Calculated properties

At the r²SCAN+rVV10 level, monoclinic La<sub>4</sub>N<sub>2</sub>Te<sub>2</sub>S (C2/m, No. 12) shows an averaged La self-IFC of 147 N/m, an averaged N self-IFC of 144 N/m, an averaged Te self-IFC of 64 N/m and an averaged S self-IFC of 94 N/m.
According to DFT-r2SCAN, trigonal LiCaAlF<sub>6</sub> (P-31c, No. 163) has an averaged Li self-IFC of 63 N/m, an averaged Ca self-IFC of 146 N/m, an averaged Al self-IFC of 406 N/m and an averaged F self-IFC of 137 N/m.
At the r²SCAN+rVV10 level, AgHg2BSe4 (I-4) shows an averaged Ag self-IFC of 59 N/m, an averaged Hg self-IFC of 63 N/m, an averaged B self-IFC of 168 N/m and an averaged Se self-IFC of 142 N/m.
According to r²SCAN+rVV10, NaSbF4 (P21/c) has an averaged Na self-IFC of 55 N/m, an averaged Sb self-IFC of 338 N/m and an averaged F self-IFC of 109 N/m.
At the DFT-r2SCAN level, foordite SnNb<sub>2</sub>O<sub>6</sub> shows an averaged Sn self-IFC of 133 N/m, an averaged Nb self-IFC of 479 N/m and an averaged O self-IFC of 203 N/m.
According to DFT-r2SCAN, InRuO4 (P2/c) has an averaged In self-IFC of 236 N/m, an averaged Ru self-IFC of 558 N/m and an averaged O self-IFC of 215 N/m.
According to DFT-r2SCAN, cubic BaF2 (Fm-3m) has an averaged Ba self-IFC of 115 N/m and an averaged F self-IFC of 56 N/m.
According to r²SCAN+rVV10, monoclinic C<sub>2</sub>H<sub>4</sub>K<sub>2</sub>N<sub>8</sub>O<sub>2</sub> (P2<sub>1</sub>/c, No. 14) has an averaged K self-IFC of 41 N/m, an averaged C self-IFC of 839 N/m, an averaged O self-IFC of 513 N/m, an averaged N self-IFC of 587 N/m and an averaged H self-IFC of 250 N/m.
According to r²SCAN+U, BaFeRhO6 (P312) has an averaged Ba self-IFC of 76 N/m, an averaged Fe self-IFC of 420 N/m, an averaged Rh self-IFC of 582 N/m and an averaged O self-IFC of 193 N/m.
According to r²SCAN+rVV10, orthorhombic In<sub>2</sub>SiF<sub>6</sub> (Fmmm, No. 69) has an averaged In self-IFC of 42 N/m, an averaged Si self-IFC of 598 N/m and an averaged F self-IFC of 167 N/m.
According to r²SCAN+U, KV(SO4)2 (R-3) has an averaged K self-IFC of 25 N/m, an averaged V self-IFC of 328 N/m, an averaged S self-IFC of 1211 N/m and an averaged O self-IFC of 367 N/m.
At the DFT-r2SCAN level, fluorite-type PtSn<sub>2</sub> shows an averaged Pt self-IFC of 100 N/m and an averaged Sn self-IFC of 115 N/m.